First-principles data

* crystalline Ti$_{3}$MoC$_{4}$/amorphous Al$_{2}$O$_{3}$, interfacial oxygen 4.5 nm⁻²: DFT (r2SCAN) (remark: a learned potential made the glass) metal work function after separation from the dielectric 4.818 eV